| Crystal | Symmetry | Method | R2SCAN gap with the coupling [eV] |
|---|---|---|---|
| Ca4SbNTe | Cmcm | r²SCAN + SOC | 0.88 |
| C14H18F2N6O6 | P-1 | r²SCAN + SOC | 3.67 |
| Ge7Si9 | Pm, monoclinic | r²SCAN + SOC | 0.62 |
| Fr2(O2)F6 | P1, triclinic | r²SCAN + SOC | 1.88 |